[DFT-PBEsol] GdBi2O4Cl in P4/mmm, -2% biaxial strain in the (001) plane: lowest zone-center optical phonon frequency (negative if imaginary) = 59.04 cm⁻¹